formula	space group	theory	result
magnesium silver antimonide (MgAgSb)	No. 215	r2SCAN	conventional cell volume 268.8 Å³; number of formula units Z 4
AlB₅N₃P₃	No. 38	GFN1-xTB (tight binding)	conventional cell volume 321.9 Å³; number of atoms in the cell 24
cubic perovskite cesium cadmium trichloride	-	r2SCAN+rVV10	conventional cell volume (Z = 1) 142.5 Å³
ZnS	P3121	PBE	conventional cell volume 99.93 Å³; number of formula units Z 3
MgGe₂TiO₅	No. 156	rVV10	conventional cell volume (9 atoms) 129.2 Å³
Cu₄Si	No. 229	HSE06	conventional cell volume 154.4 Å³; number of formula units Z 2; volume per atom 15.44 Å³
B2 MgLa	Pm-3m	LDA	conventional cell volume 57.55 Å³; number of formula units Z 1; volume per atom 28.77 Å³
K₃La₂NpS₆	No. 12	r2SCAN+rVV10	conventional cell volume 675.8 Å³; number of formula units Z 2
Sr₂VSnS₆	No. 164	PBEsol	conventional cell volume (10 atoms) 221.0 Å³
RuCo2Ni2Si10	R-3m	PBE	conventional cell volume (hexagonal axes, 45 atoms) 604.3 Å³; volume per atom 13.43 Å³
NbAu₂	No. 191	LAK	conventional cell volume 54.27 Å³; number of atoms in the cell 3; volume per atom 18.09 Å³
SbSn₂	No. 3	PBE+D3	conventional cell volume (Z = 4) 346.7 Å³